Computed values

Crystal; Space group; Method; m*_DOS,h (HSE06) [m_e]; p-type Fermi surface complexity factor calculated with the HSE06 hybrid functional; HSE06 hole effective mass along the lightest direction [m_e]; Largest principal hole effective mass (HSE06) [m_e]; Smallest HSE06 direct gap between the top two valence bands near the band edge [eV]; Assured hole Fermi surface complexity factor (HSE06)
BaSn2P2; R-3m; HSE; 0.28; 0.8; 0.31; 0.33; 2.00; 0.8